compound & space group & case & theory & remark & result \\
\hline
gallium(III) arsenate & C2221 & - & r2SCAN & - & maximum thickness-shear electromechanical coupling coefficient k² 2.2 %; largest thin-film piezoelectric coefficient e31,f 0.22 C m⁻²; maximum energy harvesting figure of merit 0.9 GPa \\
ZrTiS2Se2 & P2/m & sheet, layer number N = 1 & r2SCAN+rVV10 & doubtful: it includes the strain energy of another functional's geometry & formation energy per atom -1.47 eV per atom \\
Ca4ScTe5 & I4/mmm & - & r2SCAN+rVV10 & - & imaginary part of the interband dielectric function at 0.5 eV 1.1; imaginary part of the interband dielectric function at 0.75 eV 11; imaginary part of the interband dielectric function at 1 eV 3.1; imaginary part of the interband dielectric function at 1.25 eV 1.3; imaginary part of the interband dielectric function at 1.5 eV 0.18; imaginary part of the interband dielectric function at 2 eV 0.55 \\
Sc2AgSi3 & Fmmm & - & r2SCAN & - & wavelength at the reflectance minimum 400 nm; dip reflectivity R_dip 46 % \\